Computed values

Formula & Symmetry & Case & Theory & Result \\
\hline
monoclinic intermetallic Hf$_{2}$ZrZn & #10 & - & DFT (r2SCAN) & volume-normalized absorption cross section of a small nanosphere in water (400–700 nm) 12 μm²/μm³; volume-normalized absorption cross section of a small nanosphere in water (700–1350 nm) 4.3 μm²/μm³ \\
HgIn2SnBr4 & C2/m & - & hybrid DFT (HSE06) & theoretical minimum direct band gap 1.68 eV; theoretical band gap including spin-orbit coupling 1.16 eV; theoretical lowest direct energy gap with spin–orbit effects 1.64 eV \\
tetragonal intermetallic TiRhZn & #99 & - & DFT (r2SCAN) & net magnetic moment μ 0.00 μB/atom \\
Co6Ni6H5 & P-3m1 & double counting: fixed, bands: r2scan, kelvin: 600 & r²SCAN+DMFT at 600 K with a fixed double counting & magnetic-ion contribution to the states at the poorer edge of the DMFT gap (0 if there is no gap or a wide band sets it) 0.00 % \\